According to DFT-r2SCAN, LiN₈NdP₄ [Pnma] has a valence-band separation Ev1 − Ev2 of 0.00 eV.
At the r2SCAN+rVV10 level, CsPo₂Sc [P6₃/mmc] shows a valence-band separation Ev1 − Ev2 of 0.00 eV.
According to r2SCAN+rVV10, Br₈HgK₃Rb₃ [R3̄m] has a valence-band separation Ev1 − Ev2 of 0.00 eV.
According to r2SCAN+rVV10, C₂H₁₆N₄O₁₈P₂U₂ [P1̄] has a valence-band separation Ev1 − Ev2 of 0.01 eV.
At the r2SCAN+rVV10 level, As₂CeRa [R3̄m] shows a valence-band separation Ev1 − Ev2 of 0.00 eV.
According to DFT-r2SCAN, Na₆O₆Po [R3̄] has a valence-band separation Ev1 − Ev2 of 0.00 eV.
According to DFT-r2SCAN, InO₆Ra₂Sb [Fm3̄m] has a valence-band separation Ev1 − Ev2 of 0.00 eV.
At the DFT-r2SCAN level, AsH₂O₄Tl [I4̄2d] shows a valence-band separation Ev1 − Ev2 of 0.22 eV.
At the r2SCAN+rVV10 level, Cs2SeCl4 [I4/mmm] shows a valence-band separation Ev1 − Ev2 of 1.08 eV.
At the r2SCAN+rVV10 level, Ag₃Bi₂Cs₃ [R3̄m] shows a valence-band separation Ev1 − Ev2 of 0.16 eV.
At the DFT-r2SCAN level, BaLu₂O₅Pd [P4/mbm] shows a valence-band separation Ev1 − Ev2 of 0.00 eV.
At the DFT-r2SCAN level, Ag₃FSe [P2₁/c] shows a valence-band separation Ev1 − Ev2 of 0.01 eV.
At the r2SCAN+rVV10 level, CsPrS₂ [P6₃/mmc] shows a valence-band separation Ev1 − Ev2 of 0.00 eV.
According to r2SCAN+rVV10, CH₃O₃ [P2₁/c] has a valence-band separation Ev1 − Ev2 of 0.05 eV.
At the r2SCAN+rVV10 level, ordered K₂Se₀.₅S₀.₅ [R3̄m] shows a valence-band separation Ev1 − Ev2 of 0.00 eV.
At the DFT-r2SCAN level, Li4SmEr3Se8 [R-3m] shows a valence-band separation Ev1 − Ev2 of 0.02 eV.